Computed values

| crystal | symmetry | theory | remark | result |
|---|---|---|---|---|
| orthorhombic InZnPdRh | Pmmm | r²SCAN | - | unit cell volume 61.24 Å³; number of formula units Z 1 |
| CoAgTe4 | P21/c | GGA-PBEsol | - | volume of the conventional unit cell 277.6 Å³; number of formula units Z 2; volume per atom 23.13 Å³ |
| trigonal HfSi₅C₆ | P3m1 | GFN1-xTB (tight binding) | - | unit cell volume (Z = 1) 145.1 Å³ |
| half-Heusler IrZrAs | - | MS0 | - | unit-cell volume 226.1 Å³; number of formula units Z 4 |
| tetragonal ZnAu₆Nb | P4/mmm | PET-OMat-S (machine-learned potential) | - | conventional cell volume (Z = 1) 141.8 Å³ |
| triclinic CrKSbAsS₇ | P1 | GGA-PBEsol | - | volume of the conventional unit cell (Z = 1) 272.9 Å³ |
| cristobalite-type PON | I2₁2₁2₁ | r²SCAN | - | unit-cell volume 149.3 Å³; number of formula units Z 4; volume per atom 12.44 Å³ |
| trigonal InPd₂Au | P3̄m1 | r²SCAN | - | cell volume V 69.02 Å³; number of atoms in the cell 4 |
| orthorhombic ThSi | Pnma | r²SCAN | - | unit cell volume 195.1 Å³; number of formula units Z 4 |
| tetragonal PbAu₂Sb | P4/mmm | SevenNet-l3i5 (machine-learned potential) | - | unit-cell volume (4 atoms) 102.0 Å³ |
| spinel Fe₂MnO₄ | - | SevenNet-0 (machine-learned potential) | not the ground state | volume of the conventional unit cell (Z = 8) 651.5 Å³ |
| In4B2As3Sb3 | P3m1 | PET-MAD-S 1.6 (machine-learned potential) | - | unit cell volume (12 atoms) 315.0 Å³; volume per atom 26.25 Å³ |
| tetragonal TlRb₄F₅ | I4 | GGA-PBEsol | - | cell volume 438.6 Å³; number of formula units Z 2 |
| 1T-HfS2 | P-3m1 | LDA | - | volume of the conventional unit cell 61.93 Å³; number of atoms in the cell 3 |
| Bi2SnS4 | Pnma | SCAN | - | cell volume 726.6 Å³; number of formula units Z 4 |
| cubic Al₂Mg₃Si₃O₁₂ | Ia3̄d | HSEsol | - | cell volume V (160 atoms) 1472 Å³ |
| tetragonal ZrSi₅N₈ | I4̄ | GFN1-xTB (tight binding) | - | cell volume 308.7 Å³; number of atoms in the cell 28 |
| orthorhombic I TiO₂ | - | r²SCAN | - | unit-cell volume 230.2 Å³; number of formula units Z 8 |
| monoclinic TiWTa₄C₆ | C2/m | GGA-PBE | - | volume of the unit cell (24 atoms) 262.3 Å³; volume per atom 10.93 Å³ |
| trigonal Ni₉PtFeMn | P3m1 | GGA-PBEsol | - | cell volume V (12 atoms) 132.9 Å³ |
| tetragonal ordered RuSn₀.₅Ge₀.₅ | P4/mmm | r²SCAN | - | cell volume V 60.32 Å³; number of atoms in the cell 4 |
| La2CCl2 | P-3m1 | GGA-PBE | - | cell volume (Z = 1) 144.4 Å³; volume per atom 28.88 Å³ |
| tetragonal AlGaSb₂ | I4̄2d | r2SCAN+rVV10 | - | cell volume V 461.3 Å³; number of formula units Z 4 |
| CdMn7O12 | Im-3 | r2SCAN+U | - | volume of the conventional unit cell 402.8 Å³; number of atoms in the cell 40 |